compound	symmetry	case	method	result
tetragonal MnAl	P4/mmm	Ga substitutional on Al (Ga_Al), 10% Ga-doped	PBEsol+DMFT	largest lasting magnetic moment of any d shell in the paramagnetic regime 2.291 Bohr magnetons; highest instantaneous on-site magnetic moment of the d electrons 2.780 Bohr magnetons
tetragonal RuGa₂	P4/mmm	-	DFT (PBEsol)	mean density of states in a window of roughly ±0.4 eV centred on EF 0.388 states/eV per atom; shear modulus (VRH average) 72.45 GPa; E_VRH 186.5 GPa; maximum zone-centre phonon frequency ω_max of the modelled cell 321.5 cm-1; orientationally averaged unscreened plasma frequency 6.562 eV; Drude plasma frequency for light polarized in the basal plane 6.870 eV
tetragonal MgCo₂In₅	P4₂/m	-	r2SCAN meta-GGA	plasma energy ħω_p 2.03 eV; rms Fermi velocity ⟨v_F²⟩^(1/2) 5.32 ×10⁵ m/s; interconnect figure of merit ρλ 68.3 ×10⁻¹⁶ Ω m²; min. plasma freq. 1.88 eV; plasma frequency along the direction where it is highest 2.28 eV; ρλ along the most favorable axis 50.8 ×10⁻¹⁶ Ω m²
YVO₄(100) (zircon type) with a Re(0001) overlayer	-	-	r²SCAN+rVV10 with HSE06 band edges	ΦBn 0.474 eV
NaPb	R-3m	-	r²SCAN+rVV10	density 6.06 g/cc; E_coh 2.28 eV/atom; density of states at the Fermi energy 0.183 per eV per atom
RbTaO3	R3m	-	r2SCAN meta-GGA	density 7.87 g/cc; energy relative to the most stable decomposition products 21 meV atom⁻¹; E_coh 6.28 eV/atom
Ag2ZnSn	P4/mmm	-	r2SCAN meta-GGA	optical absorption per unit volume of a small spherical particle in water between 400 and 700 nm 12 μm²/μm³; optical absorption per unit volume of a small spherical particle in water between 700 and 1350 nm 2.3 μm²/μm³
orthorhombic MgHf₂O₅	Cmcm	negative charge carriers (e⁻)	r²SCAN + SOC	peak τ-scaled power factor σS²/τ at 300 K 9.0 ×10¹⁰ W/(m K² s); peak τ-scaled power factor σS²/τ at 600 K 20 ×10¹⁰ W/(m K² s); peak τ-scaled power factor σS²/τ at 900 K 28 ×10¹⁰ W/(m K² s)